DFT results

formula, space group, theory, remark, conventional cell volume (Z = 2) [Å³]
yttrium aluminum chromium nitride (Y₆AlCr₂N₃), C2/m, r²SCAN, not the ground state, 483.6